{"formula": "tetragonal AsNi4", "sg": "I4/m, tetragonal", "xc": "r2SCAN", "Fermi-level density of states [per eV per atom]": 0.90}
{"formula": "tetragonal AuBa2Ga7", "sg": "P4mm, tetragonal", "xc": "r2SCAN", "Fermi-level density of states [per eV per atom]": 0.28}
{"formula": "monoclinic Mn2Se3Te", "sg": "Pm, monoclinic", "xc": "r²SCAN+rVV10", "Fermi-level density of states [per eV per atom]": 0.34}
{"formula": "tetragonal CuRh2Sc3", "sg": "P4/mmm, tetragonal", "xc": "r2SCAN", "Fermi-level density of states [per eV per atom]": 0.46}
{"formula": "orthorhombic CuPdS2", "sg": "Pmna, orthorhombic", "xc": "r2SCAN", "Fermi-level density of states [per eV per atom]": 0.29}
{"formula": "monoclinic CuKPuS2Te", "sg": "P21/m, monoclinic", "xc": "r²SCAN+rVV10", "Fermi-level density of states [per eV per atom]": 0.40}
{"formula": "B19 MoRh", "sg": "Pmma, orthorhombic", "xc": "r2SCAN", "Fermi-level density of states [per eV per atom]": 0.74}
{"formula": "tetragonal AuMg3Rh2", "sg": "P4/mmm, tetragonal", "xc": "r2SCAN", "Fermi-level density of states [per eV per atom]": 0.31}
{"formula": "monoclinic HfN4ScY2", "sg": "P2/m, monoclinic", "xc": "r2SCAN", "Fermi-level density of states [per eV per atom]": 0.14}
{"formula": "orthorhombic Ag2AsS4Sb", "sg": "Imma, orthorhombic", "xc": "r2SCAN", "Fermi-level density of states [per eV per atom]": 0.027}
{"formula": "rhombohedral Ag2AuMgY4", "sg": "R-3m, rhombohedral", "xc": "r2SCAN", "Fermi-level density of states [per eV per atom]": 0.72}
{"formula": "hexagonal Ga3Ge2MnZr3", "sg": "P-62m, hexagonal", "xc": "r2SCAN", "Fermi-level density of states [per eV per atom]": 0.34}
{"formula": "tetragonal Bi2CaCu2O4Se2", "sg": "I4/mmm, tetragonal", "xc": "r²SCAN+rVV10", "Fermi-level density of states [per eV per atom]": 0.46}
{"formula": "tetragonal Co9Si2Th", "sg": "I41/amd, tetragonal", "xc": "r2SCAN", "Fermi-level density of states [per eV per atom]": 0.68}
{"formula": "trigonal CuZn6Zr2", "sg": "P-3m1, trigonal", "xc": "r2SCAN", "Fermi-level density of states [per eV per atom]": 0.50}
{"formula": "tetragonal AuNb2Ru", "sg": "P4/mmm, tetragonal", "xc": "r2SCAN", "Fermi-level density of states [per eV per atom]": 0.69}